Calculated properties

crystal & functional & ω$_{max}$ (r2SCAN) [cm-1] & r2SCAN frequency of the softest cell-doubling mode (imaginary shown as negative) [cm-1] & r2SCAN first phonon gap ω$_{top}$/ω$_{bottom}$ (no gap = 1) & r²SCAN-calculated wavenumber of the octahedral tilting phonon (negative when imaginary) [cm-1] \\
\hline
double perovskite barium indium niobate & r2SCAN, harmonic & 797 & 84 & 1.06 & 64.9 \\